- Ta₂PtSe₂S₄ (C2/m, #12): r2SCAN+rVV10 field gradient Vzz (Ta) 11.9 ×10²¹ V/m², field gradient's asymmetry (Ta) 0.97, quadrupole coupling size (Ta) 909 MHz, highest NQR line (Ta) 175 MHz, field gradient Vzz (Se) 14.1 ×10²¹ V/m², field gradient's asymmetry (Se) 0.82